DFT results

1. Fm-3m Fe3Si(111) on P-6m2 InSe(0001): r2SCAN+rVV10 with HSE06 band edges (remark: this method failed a lab check: a barrier's change between two metals on one substrate) n-type barrier height 0.83 eV, p-type barrier height 0.27 eV
2. silver cadmium aluminum telluride AgCdAlTe$_3$ [#20]: r2SCAN compression modulus 44 GPa